We ran r²SCAN+SOC on tetragonal intermetallic LaRh₂Pd₄ (I4/mmm) and found that its cell volume V is 238.7 Å³ and its number of formula units Z is 2. When chalcopyrite CuAlS2 (I-42d) is calculated with DFT (PBE), the volume of the conventional unit cell (Z = 4) is 302.4 Å³ and the volume per atom is 18.90 Å³. When BaAg2SiS4 (I-42m) is calculated with MS1, the unit cell volume is 374.9 Å³, the number of atoms in the cell is 16 and the volume per atom is 23.43 Å³. When tetragonal CaCdGe (calcium cadmium germanide) (P4/nmm) is calculated with HSEsol, the unit cell volume (Z = 2) is 139.1 Å³ and the volume per atom is 23.18 Å³.